Mg<sub>2</sub>Cu<sub>3</sub>Zn (P6<sub>3</sub>/mmc); PBEsol; total magnetic moment 0.00 μB per formula unit
LaY<sub>5</sub>Mo<sub>2</sub>O<sub>12</sub> (P1); HISS (remark: another spin order may be lower); magnetic moment 6.0 μB/formula unit